Q: What does DFT (r2SCAN) give for orthorhombic Sr₄Cr₃O₇ (Immm, orthorhombic)?
A: The total magnetic moment is 0.00 μB/formula unit.

Task: estimate the rev-vdW-DF2 result for orthorhombic LaC₂ (lanthanum dicarbide) (Immm, orthorhombic).
Answer: total magnetic moment 0.00 μB/formula unit

Q: What does DFT (r2SCAN) give for scheelite-type barium molybdate (I4₁/a, tetragonal)?
A: The total magnetic moment is 0.00 μB/formula unit.

Q: What does r²SCANh give for tetragonal AlSi₄C₄N (I-4, tetragonal)?
A: The total magnetic moment is 0.00 μB/formula unit.

Q: What does DFT (PBEsol) give for rhombohedral Mn₂Hg₂STe₃ (R3m, rhombohedral) (remark: another spin order may be lower)?
A: The total magnetic moment is 9.80 μB/formula unit.

Q: What does DFT (PBE) give for orthorhombic ScTi₂B₂O (Cmmm, orthorhombic)?
A: The total magnetic moment is 0.00 μB/formula unit.

Task: estimate the DFT (r2SCAN) result for monoclinic CuZrO₃ (copper zirconate) (Pc, monoclinic).
Answer: total magnetic moment 0.00 μB/formula unit

Task: estimate the hybrid DFT (HSE06) result for AuBe5-type HfNi₅.
Answer: total magnetic moment 2.02 μB/formula unit

Q: What does r²SCAN+D4 give for trigonal Li₇Pt₂Bi₃ (P-3m1, trigonal)?
A: The total magnetic moment is 0.00 μB/formula unit.

Q: What does v2-sregTM give for monoclinic VPt₂SSe₅ (Cm, monoclinic) (remark: another spin order may be lower)?
A: The total magnetic moment is 1.03 μB/formula unit.

Q: What does hybrid DFT (HSE06) give for trigonal Mn₃Nb₆O₁₁ (P-3m1, trigonal)?
A: The total magnetic moment is 0.00 μB/formula unit.

Task: estimate the DFT (r2SCAN) result for orthorhombic CrNi₃Rh₄ (Pmma, orthorhombic).
Answer: total magnetic moment 2.11 μB/formula unit